- monoclinic CuAuRb₂Se₂ (C2/m, no. 12): SOGGA11 formation energy from the elements -0.65 eV/atom
- triclinic Ag₂Cu₄O₇Se (P-1, no. 2): r2SCAN+rVV10 formation energy from the elements -0.68 eV/atom
- orthorhombic Sc₅Y₄ (Fmmm, no. 69): DFT (r2SCAN) formation energy from the elements 0.10 eV/atom
- CN (Pnnm): DFT (r2SCAN) formation energy from the elements 0.40 eV/atom
- T′-CuSm₂O₄: DFT (r2SCAN) formation energy from the elements -2.90 eV/atom
- rhombohedral SnCu₂Se₂Br₂ (R-3m, no. 166): DFT (r2SCAN) formation energy from the elements -0.41 eV/atom
- orthorhombic Nb₄Ti₅Al₂Li₄O₂₅ (Cmc2₁, no. 36): DFT (r2SCAN) formation energy from the elements -3.03 eV/atom
- rhombohedral Co₁₆Si₁₅As (R3, no. 146), no spin: DFT (r2SCAN) formation energy from the elements -0.43 eV/atom
- tetragonal Cu₃LiRb₄F₁₂ (I4/mmm, no. 139): DFT (r2SCAN) formation energy from the elements -2.50 eV/atom
- monoclinic C₁₃H₁₁N (Pc, no. 7): r2SCAN+rVV10 formation energy from the elements 0.02 eV/atom
- orthorhombic MgRb₂O₂ (Ibam, no. 72): r2SCAN+rVV10 formation energy from the elements -1.88 eV/atom
- orthorhombic GdB₂C (Pbam, no. 55): DFT (r2SCAN) formation energy from the elements -0.56 eV/atom
- orthorhombic MgTe₂F₁₀ (Ibam, no. 72): r2SCAN+rVV10 formation energy from the elements -2.59 eV/atom
- tetragonal MnMgTe₂ (P-4m2, no. 115): r2SCAN+rVV10 formation energy from the elements -0.78 eV/atom
- trigonal IrMnKO₆ (P312, no. 149): DFT (r2SCAN) formation energy from the elements -1.30 eV/atom
- monoclinic Ga₁₆Sr₇PoTe₁₆Se₁₆ (P2, no. 3): HSEsol formation energy from the elements -0.95 eV/atom